{"compound": "YAg2NaCl6", "space_group": "R3, no. 146", "method": "r²SCAN+rVV10", "energy above hull (E_hull) [meV atom⁻¹]": 16, "cohesive energy Ec [eV atom⁻¹]": 3.73, "ρ [g/cm³]": 3.63}
{"compound": "MnLiGe2O6", "space_group": "C2/c, no. 15", "method": "r²SCAN+U", "net magnetization [μB/atom]": 0.00}
{"compound": "C7H13ClOPdS", "space_group": "P-1, no. 2", "method": "r²SCAN", "electronic band gap at the r2SCAN level without SOC [eV]": 2.19}
{"compound": "CaCrIn5", "space_group": "P4/mmm", "method": "r²SCAN", "unscreened Drude plasma energy [eV]": 4.98, "smallest principal value of unscreened ħω_p [eV]": 4.74, "lowest volume plasmon energy Ep [eV]": 11.89, "−Re(ε)/Im(ε) at a wavelength of 633 nm": 0.50, "percentage of solar radiation absorbed by an opaque slab [%]": 30, "daylight transmittance of a 10 nm film [%]": 19}
{"compound": "AlPO4", "space_group": "I-4, no. 82", "system": "hole carriers", "method": "HSE06 + spin-orbit coupling", "remark": "The holes are so heavy that they may hop rather than move in bands, which the calculation assumes", "S at carrier concentration 1e+18 cm⁻³ and T = 300 K [uV/K]": 764, "S at carrier concentration 1e+19 cm⁻³ and T = 300 K [uV/K]": 566, "S at carrier concentration 1e+20 cm⁻³ and T = 300 K [uV/K]": 369, "S at carrier concentration 1e+21 cm⁻³ and T = 300 K [uV/K]": 187}
{"compound": "BSeF", "space_group": "P3m1, no. 156", "method": "r²SCAN+rVV10", "remark": "without LO-TO splitting", "ω_max(Γ) [1/cm]": 1229}
{"compound": "SmNaP2S6", "space_group": "P2_1/c, no. 14", "method": "B3LYP", "formation energy from the elements [eV atom⁻¹]": -1.04}
{"compound": "GaAuAg6", "space_group": "P4/mmm, no. 123", "method": "r²SCAN", "formation energy from the elements [eV atom⁻¹]": -0.02}
{"compound": "As4Se3O4", "space_group": "Amm2, no. 38", "method": "mTASK", "electronic density of states near the Fermi level (within about 0.4 eV) [states/eV per atom]": 0.050}
{"compound": "Ni8Mo", "space_group": "I4/mmm, no. 139", "system": "(100) surface plane, t_film = 7.4 Å", "method": "HSE", "calculated band gap Eg [eV]": 0.00}
{"compound": "CuAlSnSe4", "space_group": "I-4", "system": "Al on Sn's site, in the growth that favours it most", "method": "r²SCAN+rVV10 with HSE06 band edges", "defect formation energy at the valence band maximum (q = 0) [eV]": 0.72, "defect formation energy at the valence band maximum (q = -1) [eV]": 0.79}
{"compound": "U2YNa3Se6", "space_group": "C2/m, no. 12", "method": "r²SCAN+rVV10", "average Na Bader charge [e]": 0.86, "average Y Bader charge [e]": 1.94, "average U Bader charge [e]": 1.83, "average Se Bader charge [e]": -1.36}
{"compound": "C14H9F3N3", "space_group": "P-1, no. 2", "method": "r²SCAN+rVV10 shifted to the HSE06 gap", "principal refractive index at 589 nm (21° from b)": 1.59, "refractive index n in the crystallographic c direction at λ = 589 nm": 1.96, "refractive index at 589 nm for light polarized at 31° to a": 2.07}
{"compound": "AgIBr4", "space_group": "C2/c, no. 15", "method": "r²SCAN+rVV10", "mean atoms-in-molecules (AIM) basin volume for Ag [Å3]": 21.0, "mean atoms-in-molecules (AIM) basin volume for I [Å3]": 31.4, "mean atoms-in-molecules (AIM) basin volume for Br [Å3]": 35.0}
{"compound": "HfY2CaAs4", "space_group": "P2/m, no. 10", "method": "r²SCAN", "plasma frequency [eV]": 2.02, "vF,rms [×10⁵ m/s]": 5.61, "resistivity–mean free path product (ρλ) [×10⁻¹⁶ Ω m²]": 70.4, "smallest principal plasma frequency [eV]": 1.95, "largest intraband plasma frequency [eV]": 2.07, "product of bulk resistivity and mean free path (ρ0λ) along the optimal axis [×10⁻¹⁶ Ω m²]": 67.2}
{"compound": "US2O9", "space_group": "P-1, no. 2", "method": "r²SCAN", "electron effective mass m* [m0]": 38.00}